Simulation summary

## YBi₃(AsO₄)₄ (space group P4̄)
DD-r2SCANH with spin-orbit coupling results
computed band gap: 4.84 eV

## ZrZnIn₂ intermetallic (space group P4/mmm)
DFT-r2SCAN results
density: 8.02 g/cm³
states at Fermi level: 0.239 per eV per atom